Simulation summary

According to r²SCAN+rVV10, Mn1 Te4 Zn3 (P4̄3m, #215) (600 K) has a median free path (heat carriers) of 100 nm, a median speed (heat carriers) of 2.0 km/s and a median lifetime (heat carriers) of 58 ps. According to r²SCAN+U, Sr2FeO3 (Immm) (at 600 K) has a median free path (heat carriers) of 10 nm, a median speed (heat carriers) of 3.2 km/s and a median lifetime (heat carriers) of 2.8 ps. At the r²SCAN+U level, Ba1 Fe2 O6 Sr2 (I4/mmm, #139) (600 K) shows a median free path (heat carriers) of 8.2 nm, a median speed (heat carriers) of 3.0 km/s and a median lifetime (heat carriers) of 2.5 ps. At the r²SCAN+rVV10 level, Sr3Bi2Se6 (R-3m) (at 300 K) shows a median free path (heat carriers) of 12 nm, a median speed (heat carriers) of 1.5 km/s and a median lifetime (heat carriers) of 8.1 ps. According to DFT (r2SCAN), ordered Ba₀.₅Sr₀.₅AgSeF (P4mm, #99) (300 K) has a median free path (heat carriers) of 3.2 nm, a median speed (heat carriers) of 1.7 km/s and a median lifetime (heat carriers) of 2.1 ps. At the r²SCAN+rVV10 level, Mg1 S4 Sb2 (C2/m, #12) (600 K) shows a median free path (heat carriers) of 11 nm, a median speed (heat carriers) of 2.2 km/s and a median lifetime (heat carriers) of 5.0 ps. According to DFT (r2SCAN), mullite-type Bi₂Ga₂Al₂O₉ (300 K) has a median free path (heat carriers) of 77 nm, a median speed (heat carriers) of 2.6 km/s and a median lifetime (heat carriers) of 26 ps. At the DFT (r2SCAN) level, La2 O5 S2 Zr2 (I4/mmm, #139) (300 K) shows a median free path (heat carriers) of 56 nm, a median speed (heat carriers) of 3.0 km/s and a median lifetime (heat carriers) of 16 ps. According to r²SCAN+rVV10, Ba2 Cs2 S6 U1 (C2/m, #12) (600 K) has a median free path (heat carriers) of 5.5 nm, a median speed (heat carriers) of 1.5 km/s and a median lifetime (heat carriers) of 3.6 ps. At the DFT (r2SCAN) level, Be1 Na6 S4 (P6₃mc, #186) (300 K) shows a median free path (heat carriers) of 19 nm, a median speed (heat carriers) of 3.0 km/s and a median lifetime (heat carriers) of 5.6 ps. According to DFT (r2SCAN), La1 O12 Sb5 (R3̄m, #166) (300 K) has a median free path (heat carriers) of 44 nm, a median speed (heat carriers) of 2.8 km/s and a median lifetime (heat carriers) of 17 ps. According to r²SCAN+U, manganese cordierite Mn₂Al₄Si₅O₁₈ (300 K) has a median free path (heat carriers) of 57 nm, a median speed (heat carriers) of 3.7 km/s and a median lifetime (heat carriers) of 14 ps. According to r²SCAN+U, ZnNiPt2O6 (Cmmm) (at 600 K) has a median free path (heat carriers) of 34 nm, a median speed (heat carriers) of 3.2 km/s and a median lifetime (heat carriers) of 10 ps. At the DFT (r2SCAN) level, Cu3 O4 Sr1 (Cmmm, #65) (300 K) shows a median free path (heat carriers) of 15 nm, a median speed (heat carriers) of 3.1 km/s and a median lifetime (heat carriers) of 5.0 ps. According to DFT (r2SCAN), P1 Rh1 Te1 (Pbca, #61) (300 K) has a median free path (heat carriers) of 110 nm, a median speed (heat carriers) of 2.9 km/s and a median lifetime (heat carriers) of 38 ps. At the DFT (r2SCAN) level, Cl1 N1 Sr2 (R3̄m, #166) (600 K) shows a median free path (heat carriers) of 6.3 nm, a median speed (heat carriers) of 2.4 km/s and a median lifetime (heat carriers) of 2.7 ps. According to r²SCAN+U, rutile FeF2 (P42/mnm) (at 300 K) has a median free path (heat carriers) of 15 nm, a median speed (heat carriers) of 2.8 km/s and a median lifetime (heat carriers) of 5.0 ps. At the DFT (r2SCAN) level, Ca2 O8 Sr1 V2 (R3̄, #148) (300 K) shows a median free path (heat carriers) of 2.4 nm, a median speed (heat carriers) of 2.6 km/s and a median lifetime (heat carriers) of 1.0 ps. According to DFT (r2SCAN), As4 Si2 Sn1 (P4̄2m, #111) (600 K) has a median free path (heat carriers) of 37 nm, a median speed (heat carriers) of 2.2 km/s and a median lifetime (heat carriers) of 16 ps. At the DFT (r2SCAN) level, Ba1 Ge2 O7 Ti1 (C2, #5) (600 K) shows a median free path (heat carriers) of 3.4 nm, a median speed (heat carriers) of 2.6 km/s and a median lifetime (heat carriers) of 1.4 ps. According to r²SCAN+rVV10, Rb2TeSe2 (Cmc21) (at 300 K) has a median free path (heat carriers) of 9.4 nm, a median speed (heat carriers) of 1.5 km/s and a median lifetime (heat carriers) of 5.7 ps. At the DFT (r2SCAN) level, Ac1 As1 O2 Ti1 (Cmcm, #63) (300 K) shows a median free path (heat carriers) of 16 nm, a median speed (heat carriers) of 2.6 km/s and a median lifetime (heat carriers) of 6.9 ps. At the r²SCAN+rVV10 level, As1 Ba1 Ca1 Mg1 P1 (Cmc2₁, #36) (600 K) shows a median free path (heat carriers) of 14 nm, a median speed (heat carriers) of 2.2 km/s and a median lifetime (heat carriers) of 5.4 ps. According to DFT (r2SCAN), O6 Rh1 Sr3 Y1 (R3̄c, #167) (300 K) has a median free path (heat carriers) of 22 nm, a median speed (heat carriers) of 3.1 km/s and a median lifetime (heat carriers) of 6.7 ps.